When Mn2Au6In in C2/m is calculated with r²SCAN+SOC, the magnetic anisotropy field H_K is 1.2 T, the magnetic hardness parameter κ is 0.98, the theoretical maximum energy product is 81 kJ/m³ and the spin magnetization is 0.64 T.